Simulation summary

At the r2SCAN meta-GGA level, monoclinic RbNaPdO$_2$ in P2$_1$/m, no. 11 shows a highest zone-centre vibrational wavenumber excluding the longitudinal-optical (LO) shift of 528 cm^-1, a strongest IR peak wavenumber of 462 cm^-1, a fraction of the total IR intensity in the strongest line of 44 %, a band strength A of the most intense infrared absorption of 885 km/mol per formula unit and a volume-normalised total infrared band strength of 26.22 km/mol per Å³.

At the r2SCAN meta-GGA level, rhombohedral Li$_8$SrSi in R$\bar{3}$m, no. 166 shows a highest zone-centre vibrational wavenumber excluding the longitudinal-optical (LO) shift of 406 cm^-1, a lowest optic-mode frequency ω$_{opt}$,min of 66 cm^-1 and a ν(Sr) for oscillation in unison with its own images of 64 cm^-1.

According to r²SCAN+rVV10, monoclinic Sn$_2$OF$_2$ in C2/m, no. 12 has a highest zone-centre vibrational wavenumber excluding the longitudinal-optical (LO) shift of 638 cm^-1, a dominant Raman peak position (120–400 cm⁻¹ window) of 208 cm^-1, an absolute Raman efficiency of the dominant line in the 120–400 cm⁻¹ window of 490.9 10⁻⁹ per cm and steradian, a total Raman scattering efficiency in the 120–400 cm⁻¹ range (excluding LO modes) of 1324.3 10⁻⁹ per cm and steradian and a Raman area ratio A$_{peak}$/A$_{total}$ (strongest peak within 120–400 cm⁻¹ over full spectrum) of 22 %.

At the r²SCAN+rVV10 level, BaSnF6 in R-3 shows a highest zone-centre vibrational wavenumber excluding the longitudinal-optical (LO) shift of 578 cm^-1, a dominant Raman peak position (120–400 cm⁻¹ window) of 253 cm^-1, an absolute Raman efficiency of the dominant line in the 120–400 cm⁻¹ window of 19.4 10⁻⁹ per cm and steradian, a total Raman scattering efficiency in the 120–400 cm⁻¹ range (excluding LO modes) of 41.8 10⁻⁹ per cm and steradian and a Raman area ratio A$_{peak}$/A$_{total}$ (strongest peak within 120–400 cm⁻¹ over full spectrum) of 18 %.

According to r²SCAN+rVV10, monoclinic AlO(NO$_3$) in P2$_1$/m, no. 11 has a highest zone-centre vibrational wavenumber excluding the longitudinal-optical (LO) shift of 1640 cm^-1, a dominant Raman peak position (120–400 cm⁻¹ window) of 133 cm^-1, an absolute Raman efficiency of the dominant line in the 120–400 cm⁻¹ window of 49.5 10⁻⁹ per cm and steradian, a total Raman scattering efficiency in the 120–400 cm⁻¹ range (excluding LO modes) of 100.3 10⁻⁹ per cm and steradian and a Raman area ratio A$_{peak}$/A$_{total}$ (strongest peak within 120–400 cm⁻¹ over full spectrum) of 13 %.

At the r2SCAN meta-GGA level, orthorhombic RaHBr in Pnma, no. 62 shows a highest zone-centre vibrational wavenumber excluding the longitudinal-optical (LO) shift of 766 cm^-1, a strongest IR peak wavenumber of 679 cm^-1, a fraction of the total IR intensity in the strongest line of 35 %, a band strength A of the most intense infrared absorption of 1330 km/mol per formula unit and a volume-normalised total infrared band strength of 46.79 km/mol per Å³.

At the r2SCAN meta-GGA level, double perovskite Ba$_2$LuTaO$_6$ shows a highest zone-centre vibrational wavenumber excluding the longitudinal-optical (LO) shift of 825 cm^-1, a dominant Raman peak position (120–400 cm⁻¹ window) of 388 cm^-1, an absolute Raman efficiency of the dominant line in the 120–400 cm⁻¹ window of 35.2 10⁻⁹ per cm and steradian, a total Raman scattering efficiency in the 120–400 cm⁻¹ range (excluding LO modes) of 35.2 10⁻⁹ per cm and steradian and a Raman peak area ratio A(strongest, 120–400 cm⁻¹)/A(total above 50 cm⁻¹) for non-LO modes of 20 %.

At the r2SCAN meta-GGA level, hexagonal NbH$_2$ in P6$_3$mc, no. 186 shows a highest zone-centre vibrational wavenumber excluding the longitudinal-optical (LO) shift of 1453 cm^-1, a lowest optic-mode frequency ω$_{opt}$,min of 117 cm^-1 and a ν(H) for oscillation in unison with its own images of 1205 cm^-1.

According to r2SCAN meta-GGA, cubic KB$_6$ in Pm$\bar{3}$m, no. 221 has a highest zone-centre vibrational wavenumber excluding the longitudinal-optical (LO) shift of 1229 cm^-1, a lowest optic-mode frequency ω$_{opt}$,min of 220 cm^-1 and a root-mean-square vibrational frequency of 643 cm^-1.

According to r2SCAN meta-GGA, monoclinic Tl$_2$WO$_4$ in C2, no. 5 has a highest zone-centre vibrational wavenumber excluding the longitudinal-optical (LO) shift of 931 cm^-1, a dominant Raman peak position (120–400 cm⁻¹ window) of 304 cm^-1, an absolute Raman efficiency of the dominant line in the 120–400 cm⁻¹ window of 93.8 10⁻⁹ per cm and steradian, a total Raman scattering efficiency in the 120–400 cm⁻¹ range (excluding LO modes) of 388.2 10⁻⁹ per cm and steradian and a Raman area ratio A$_{peak}$/A$_{total}$ (strongest peak within 120–400 cm⁻¹ over full spectrum) of 10 %.

At the r²SCAN+U level, rhombohedral CoVO$_4$ in R$\bar{3}$, no. 148 shows a highest zone-centre vibrational wavenumber excluding the longitudinal-optical (LO) shift of 1103 cm^-1, a strongest IR peak wavenumber of 673 cm^-1, a fraction of the total IR intensity in the strongest line of 49 %, a band strength A of the most intense infrared absorption of 2453 km/mol per formula unit and a volume-normalised total infrared band strength of 69.89 km/mol per Å³.

At the r²SCAN+rVV10 level, tetragonal Ba$_3$PbCl$_8$ in I4/mmm, no. 139 shows a highest zone-centre vibrational wavenumber excluding the longitudinal-optical (LO) shift of 200 cm^-1, a dominant Raman peak position (120–400 cm⁻¹ window) of 175 cm^-1, an absolute Raman efficiency of the dominant line in the 120–400 cm⁻¹ window of 164.6 10⁻⁹ per cm and steradian, a total Raman scattering efficiency in the 120–400 cm⁻¹ range (excluding LO modes) of 274.2 10⁻⁹ per cm and steradian and a Raman area ratio A$_{peak}$/A$_{total}$ (strongest peak within 120–400 cm⁻¹ over full spectrum) of 54 %.